Within optB88-vdW, a neutral C vacancy (site 5 of 5) in TaNbC2 [P-1] (32-atom cell) is found to have a density of states within about 0.4 eV of the Fermi energy of 0.356 states/eV per atom. Within HSE06, neutral antisite Ge on the Pt sublattice (next to 3 Ge, 5 Pt and 2 Si) in ordered Pt3Ge1.5Si0.5 [C2/m] (supercell of 30 atoms) is found to have a density of states within about 0.4 eV of the Fermi energy of 0.268 states/eV per atom. A Ga substitutional on Al (site 1 of 2) in D022 Al3V (sublattice concentration 1/27) was studied in PBEsol, where its density of states within about 0.4 eV of the Fermi energy equals 0.294 states/eV per atom. CoFe2Ni3Pt6 [C2/m] was studied in optB88-vdW, where its density of states within about 0.4 eV of the Fermi energy equals 1.107 states/eV per atom, its spin polarization near E_F equals -52.90 % and its maximum spin magnetic moment on a single atom equals 3.151 μB. A neutral Hf monovacancy in HfMg3Pd4 [P4/mmm] (supercell of 32 atoms) was studied in LDA, where its density of states within about 0.4 eV of the Fermi energy equals 0.448 states/eV per atom. ordered Ta0.5Nb0.5WMo4 [P-1] was studied in PBEsol, where its density of states within about 0.4 eV of the Fermi energy equals 0.515 states/eV per atom. Nb10Sn7 [P-31m] was studied in MS1, where its density of states within about 0.4 eV of the Fermi energy equals 0.618 states/eV per atom. Mo2O8TaV [P3m1] was studied in r²SCAN+rVV10 (remark: doubtful: the average over energy may be far from the value at the Fermi level itself, and can even change the other way), where its density of states within about 0.4 eV of the Fermi energy equals 0.183 states/eV per atom. Co3Nb2Si [P63/mmc] was studied in PBEsol (remark: doubtful: two programs disagree under PBEsol), where its density of states within about 0.4 eV of the Fermi energy equals 1.121 states/eV per atom. Al2Pd5 [C2/c] was studied in PBEsol, where its density of states within about 0.4 eV of the Fermi energy equals 0.366 states/eV per atom. Within r2SCAN, a neutral Sr monovacancy (site 4 of 4) in Mg2Sr3 [P4/mmm] (supercell of 40 atoms) is found to have a density of states within about 0.4 eV of the Fermi energy of 0.970 states/eV per atom. CCr2Si2Y2 [C2/m] was studied in HSE12s, where its density of states within about 0.4 eV of the Fermi energy equals 0.307 states/eV per atom.